DFT results

the learned potential PET-MAD (on structures that it relaxed and DFT didn't) predicts that TaOsSi (Pnma) (ion: Cu, by: interstitial) has a migration barrier for interstitial Cu, by a learned potential of 1.38 eV and a migration barrier for interstitial Cu in all three directions, by a learned potential of 2.42 eV.
the learned potential PET-MAD (on structures that it relaxed and DFT didn't) predicts that cubic pyrochlore Y2Ge2O7 (ion: Cu, by: interstitial) has a migration barrier for interstitial Cu, by a learned potential of 2.37 eV and a migration barrier for interstitial Cu in all three directions, by a learned potential of 2.37 eV.